According to r2SCAN meta-GGA, SrPtGa$_2$Si (I4mm) has a cell volume (10 atoms) of 197.9 Å³.

According to rev-vdW-DF2, TeO$_2$Cl$_2$ (P4/mmm) has a unit cell volume of 115.6 Å³ and a number of atoms in the cell of 5.

According to PET-MAD-S 1.6 (machine-learned potential), PtCu (P4/mmm) has a unit cell volume of 27.00 Å³ and a number of formula units Z of 1.

According to r2SCAN+rVV10, K3GaF6 (Fm-3m) has a cell volume of 645.2 Å³, a number of atoms in the cell of 40 and a volume per atom of 16.13 Å³.

At the r2SCAN meta-GGA level, HfMoSi (P$\bar{6}$2m) shows a unit cell volume (9 atoms) of 147.8 Å³ and a volume per atom of 16.42 Å³.

According to GFN1-xTB (tight binding), ZrSe$_2$ (P2$_1$/c) has a conventional cell volume of 279.4 Å³ and a number of formula units Z of 4.

According to GGA-PBEsol, LaGa$_2$ (P6/mmm) has a cell volume V of 69.13 Å³, a number of atoms in the cell of 3 and a volume per atom of 23.04 Å³.

According to r2SCAN meta-GGA, NiCuAl (Imm2) has a cell volume V of 70.55 Å³ and a number of formula units Z of 2.

According to GGA-PBEsol, HfZrCN (P3m1) has a conventional cell volume of 48.21 Å³ and a number of formula units Z of 1.

At the r2SCAN meta-GGA level, Hf$_5$NiSb$_2$ (I4/mcm) shows a unit cell volume of 648.6 Å³ and a number of formula units Z of 4.

At the GGA-PBE level, Pd$_3$Ag$_3$Sn$_2$ (Pmm2) shows a volume of the unit cell of 141.9 Å³ and a number of formula units Z of 1.

At the GGA-PBEsol level, monoclinic Zn3AsBr2Cl (Pm, #6) shows a unit cell volume of 187.2 Å³ and a number of atoms in the cell of 7.

At the SG4 level, LuCuP$_2$ (P4/nmm) shows a volume of the unit cell (Z = 2) of 123.6 Å³.

According to SevenNet-l3i5 (machine-learned potential), Au4MgGe (P-6m2) has a volume of the unit cell of 109.1 Å³, a number of atoms in the cell of 6 and a volume per atom of 18.18 Å³.

According to DFT-LDA, Cs$_2$Pb$_2$O$_3$ (I2$_1$3) has a unit cell volume of 699.5 Å³ and a number of atoms in the cell of 28.

According to r2SCAN+D3(BJ), AlBN$_2$ (Pmm2) has a cell volume of 186.0 Å³ and a number of atoms in the cell of 16.